With r²SCAN+rVV10, we obtain for K6Na3AlSb4 in P6_3/mmc (remark: without LO-TO splitting) a highest phonon wavenumber at q = 0 (without LO–TO splitting) of 334 cm⁻¹.
Calculations on BNH5Cl in Cmc21 with r²SCAN+D3(BJ) yield a median optical excitation energy of 11.27 eV.
Calculations on an Er atom occupying a Hf lattice site (Er_{Hf}) in ferroelectric orthorhombic hafnium oxide with r²SCAN with HSE06 band edges yield a N_unpaired (excluding 4f, q = +1) of 0.00, a N_unpaired (excluding 4f, q = 0) of 1 and a N_unpaired (excluding 4f, q = -1) of 0.00.
Calculations on Cu5ZnSi in Cmcm with r2SCAN yield a spectral extent of optical hyperbolicity of 0.00 eV and a mean imaginary part of the interband dielectric function from 800 to 2500 nm of 36.